Calculated properties

## rhombohedral SrHfO3 (No. 148)
SevenNet-l3i5 (machine-learned potential) results
cell volume (hexagonal axes): 452.8 Å³
number of atoms in the cell: 30

## triclinic NaPO3 (No. 2)
r2SCAN0 results
cell volume (30 atoms): 371.7 Å³
volume per atom: 12.39 Å³

## hexagonal BaPb2 (No. 191)
r²SCAN results
cell volume V: 118.6 Å³
number of formula units Z: 1

## LaY2NbO7 (Cmcm)
PBE results
cell volume: 609.8 Å³
number of atoms in the cell: 44
volume per atom: 13.86 Å³

## orthorhombic InSbSeTe2 (No. 44)
PBEsol results
volume of the unit cell: 568.5 Å³
number of formula units Z: 4

## alpha-CdSO4 (Pmn21)
r²SCAN results
cell volume (12 atoms): 146.9 Å³

## cubic BaCaZrTiO6 (No. 216)
PBE results
unit cell volume: 537.3 Å³
number of formula units Z: 4

## BeZnGe2As4 (I-42m)
HSE06 results
unit cell volume: 337.6 Å³
number of formula units Z: 2

## Cd2HgTe3 (I4/mmm)
LDA results
cell volume V: 316.6 Å³
number of atoms in the cell: 12
volume per atom: 26.38 Å³

## tetragonal Zn2TeSe (No. 115)
PBE results
unit cell volume: 105.9 Å³
number of formula units Z: 1

## rhombohedral AgBiS2 (No. 166)
r²SCAN results
cell volume (hexagonal axes): 267.0 Å³
number of formula units Z: 3

## orthorhombic SnTeO4 (No. 65)
PBEsol results
unit cell volume (12 atoms): 160.1 Å³

## tetragonal ordered Mg0.2Zn0.8Te (No. 82)
HSE06 results
cell volume (20 atoms): 598.4 Å³

## MgGeCS (Pmm2)
PBEsol results
unit cell volume: 66.96 Å³
number of formula units Z: 1
volume per atom: 16.74 Å³

## Na2Cr2O7 (C2/m)
B3LYP results
unit cell volume: 337.9 Å³
number of atoms in the cell: 22
volume per atom: 15.36 Å³

## AgCd2InO4 (I-42m)
r²SCAN results
volume of the conventional unit cell: 260.6 Å³
number of atoms in the cell: 16

## monoclinic HfSnO4 (No. 13)
SevenNet-0 (machine-learned potential) results
unit cell volume (12 atoms): 148.6 Å³

## Mn4CoRu3 (P4/mmm)
r²SCAN results
unit cell volume: 103.9 Å³
number of formula units Z: 1

## tetragonal CuBiTe2 (No. 115)
PBEsol results
cell volume V: 132.1 Å³
number of formula units Z: 1
volume per atom: 33.02 Å³

## rutile ZnF2 (P42/mnm)
PBE results
remark: doubtful: it relaxed to a cell whose proportions differ from the given one's by over 8%
unit-cell volume (Z = 2): 73.01 Å³

## LiTlHPO3 (P31c)
r2SCAN+rVV10 results
conventional cell volume (Z = 2): 203.8 Å³

## tetragonal W2CuAl5 (No. 123)
r²SCAN results
volume of the unit cell (Z = 1): 115.8 Å³
volume per atom: 14.47 Å³

## rhombohedral La3PtPd8 (No. 166)
r²SCAN results
conventional cell volume (hexagonal axes): 691.8 Å³
number of atoms in the cell: 36

## TiPtNiZn (I-4m2)
PBEsol results
volume of the unit cell (8 atoms): 106.5 Å³

## trigonal GeTiO4 (No. 164)
rigid-ion Morse (force field) results
volume of the conventional unit cell (Z = 4): 528.1 Å³

## triclinic Sb4SeO7 (No. 2)
rev-vdW-DF2 results
cell volume V (Z = 2): 383.1 Å³

## tetragonal Be2SeS (No. 115)
LAK results
unit cell volume: 64.28 Å³
number of formula units Z: 1

## CsLa12Zn6Ge5AsO13 (P2/m)
r²SCAN results
volume of the unit cell (Z = 2): 1531 Å³

## orthorhombic Na2LiInAs2 (No. 72)
r2SCAN+rVV10 results
cell volume V: 539.0 Å³
number of atoms in the cell: 24

## hexagonal Li8CrO6 (No. 185)
r²SCAN results
unit cell volume (Z = 2): 277.5 Å³

## monoclinic AgCdCl4 (No. 14)
r2SCAN+rVV10 results
unit-cell volume: 287.8 Å³
number of formula units Z: 2

## orthorhombic Mn2O3 (No. 61)
r2SCAN+U results
volume of the unit cell: 848.8 Å³
number of atoms in the cell: 80